First-principles data

Ba₂SiTe₂S₂ (space group P2₁/m, no. 11) | r2SCAN+rVV10 | Wulff shape elongation: 1.08 | ECS flatness: 1.188 | percentage area of the main crystallographic form in the equilibrium habit: 35 % | mean surface energy of the equilibrium morphology: 0.40 J/m^2 | formation energy of a 5 nm nanoparticle: -1.527 eV atom⁻¹ | sphericity of the Wulff shape: 0.87
Ta3Te4 (space group P63/m) | r2SCAN+rVV10 | Wulff shape elongation: 1.29 | ECS flatness: 1 | percentage area of the main crystallographic form in the equilibrium habit: 48 % | mean surface energy of the equilibrium morphology: 0.729 J/m^2 | formation energy of a 5 nm nanoparticle: -0.197 eV atom⁻¹ | sphericity of the Wulff shape: 0.94
V₃C (space group Cmcm, no. 63) | DFT (r2SCAN) | Wulff shape elongation: 1.01 | ECS flatness: 1.213 | percentage area of the main crystallographic form in the equilibrium habit: 15 % | mean surface energy of the equilibrium morphology: 3.02 J/m^2 | formation energy of a 5 nm nanoparticle: -0.148 eV atom⁻¹ | sphericity of the Wulff shape: 0.96